Computed values

We ran DFT-HSE06 on the Zr–Sr complex (ZrHf–SrHf) in monoclinic HfO$_{2}$ (P2$_{1}$/c) and found that its (0/-) level relative to the valence band maximum is 0.83 eV, its (0/-) level's depth below the conduction band minimum is 4.86 eV, its (-/2-) level relative to the valence band maximum is 1.09 eV and its (-/2-) level's depth below the conduction band minimum is 4.60 eV.

We ran r²SCAN with HSE06 band edges on Rh incorporated on the In sublattice (RhIn) in GaInO$_{4}$Zn (R3m) and found that its (2+/+) level relative to the valence band maximum is 0.58 eV, its (+/0) level relative to the valence band maximum is 1.37 eV and its (+/0) level's depth below the conduction band minimum is 1.64 eV.